First-principles data

TaLaCa₂O₆ (R3̄)
functional: LDA
remark: doubtful: it includes the strain energy of another functional's geometry
energy of formation: -3.42 eV/atom

BiIn3Te6 (P-1)
functional: r2SCAN
energy of formation: -0.40 eV/atom

Pt9Zn2Sb (P4/mmm)
functional: LDA
energy of formation: -0.30 eV/atom

MgTi4N5 (Immm)
functional: r2SCAN
energy of formation: -1.81 eV/atom

HfO₂ (hafnium dioxide) (Pca2₁)
functional: MACE-MPA-0+D3(BJ) (machine-learned potential)
energy of formation: -3.79 eV/atom
measured: HfO2 (phase not stated): formation enthalpy = -1113.7 kJ/mol

HgCdBeS₃ (P3m1)
functional: LDA
energy of formation: -0.60 eV/atom

CaHfO3 (R-3)
functional: SevenNet-l3i5 (machine-learned potential)
energy of formation: -3.39 eV/atom
measured: CaHfO3 (Pnma): formation enthalpy = -433 kcal/mol, or -3.755 eV/atom (298 K)

AlRhCaSi₂ (I4̄m2)
functional: LAK
energy of formation: -0.64 eV/atom

Ca₂N₂I (C2/c)
functional: PBEsol
energy of formation: -1.13 eV/atom

AlTi₈ (Cmcm)
functional: r2SCAN
energy of formation: -0.11 eV/atom

C10H16CuIN4Se2 (C2/c)
functional: r²SCAN+rVV10
energy of formation: -0.08 eV/atom

RuOsCaO₆ (P312)
functional: LAK
remark: doubtful: it includes the strain energy of another functional's geometry
energy of formation: -1.68 eV/atom

La₂O₂Se (lanthanum oxyselenide) (I4/mmm)
functional: r²SCAN+rVV10
energy of formation: -3.43 eV/atom

Y3ScO6 (R-3)
functional: r2SCAN
energy of formation: -3.87 eV/atom

As₂OSe₂ (P2₁)
functional: HSE06+D3(BJ)
energy of formation: -0.43 eV/atom

WVSiGe3 (Cm)
functional: HSE06
remark: doubtful: it includes the strain energy of another functional's geometry
energy of formation: -0.13 eV/atom

Nb2VS6 (P-31m)
functional: rVV10
energy of formation: -1.09 eV/atom

Co₄Y₈Ba₅O₂₁ (I4/m)
functional: r²SCAN+U
energy of formation: -3.14 eV/atom

In₄Au₄Ag₅Ni₃ (P4̄3m)
functional: LDA
remark: doubtful: it includes the strain energy of another functional's geometry
energy of formation: -0.03 eV/atom

Co₄Ta₅P₄ (I4/m)
functional: r2SCAN
energy of formation: -0.75 eV/atom

CrNa₄SbO₆ (C2)
functional: r²SCAN+U
energy of formation: -2.03 eV/atom

Ga₂PdO₅ (P2/m)
functional: r2SCAN
energy of formation: -1.46 eV/atom

HfZn₆Ba₆S₁₄ (I4/mcm)
functional: r2SCAN
energy of formation: -1.74 eV/atom

AlSc2In (P4/mmm)
functional: r2SCAN
energy of formation: -0.50 eV/atom

Cs₂RbP (Fm3̄m)
functional: PBEsol
energy of formation: -0.12 eV/atom

HfCoNiSi3 (R3m)
functional: r²SCAN+rVV10
remark: doubtful: it includes the strain energy of another functional's geometry
energy of formation: -0.49 eV/atom

Cd7BeSeTe7 (R3m)
functional: SevenNet-0 (machine-learned potential)
energy of formation: -0.46 eV/atom

PdCoHf₂ (Amm2)
functional: RPA@r²SCAN
energy of formation: -0.47 eV/atom

AlNd₂O₃N (I4mm)
functional: r2SCAN
energy of formation: -3.03 eV/atom

PtPd₅Y₂Si (Cm)
functional: OFR2
remark: doubtful: it includes the strain energy of another functional's geometry
energy of formation: -0.93 eV/atom

Ba₂GeSe₄ (Ama2)
functional: r²SCAN+rVV10
energy of formation: -1.57 eV/atom

MoTa₂ (I4/mmm)
functional: revTPSS
energy of formation: -0.15 eV/atom